## Ta$_{3}$WSeS$_{7}$ (R3m)
r²SCAN+rVV10 results
logarithmic derivative of the magnetic moment with respect to volume: 1.80
bulk modulus of elasticity: 39.2 GPa

## Ni3Cr2Ti(PO4)6 (R3)
r²SCAN+U results
logarithmic derivative of the magnetic moment with respect to volume: 0.58
bulk modulus of elasticity: 140 GPa